DFT results

Ca₂PdGe₂ [C2/m] | r2SCAN | net moment per formula unit: 0.00 μB
Cs₂Sc₂Sn₃O₁₀ [C2/m] | r2SCAN | net moment per formula unit: 0.00 μB
D022 VAl₃ | MS2 | net moment per formula unit: 0.00 μB
WOI₂ [Pm] | r2SCAN+rVV10 | net moment per formula unit: 0.00 μB
Cr₃PtAu₄ [Cmmm] | r2SCAN (remark: not the ground state) | net moment per formula unit: 12.83 μB
Tl₄RaSe₇ [Pmn2₁] | r2SCAN | net moment per formula unit: 0.00 μB
CsZr₂Ti₃NbO₁₃ [P2₁/m] | HSE06 | net moment per formula unit: 0.00 μB
InTe [Pm-3m] | r2SCAN+rVV10 | net moment per formula unit: 0.00 μB
Hg₃In₂Se₆ [R3] | r2SCAN+rVV10 | net moment per formula unit: 0.00 μB
CdSc₂S₄ thiospinel | r2SCANh | net moment per formula unit: 0.00 μB
Pd3FeAg2 [P4/mmm] | HSE12 (remark: doubtful: it relaxed to a cell whose proportions differ from the given one's by over 8%; another spin order may be lower) | net moment per formula unit: 4.14 μB
LaCuO₂ [P4/nmm] | r2SCAN | net moment per formula unit: 0.00 μB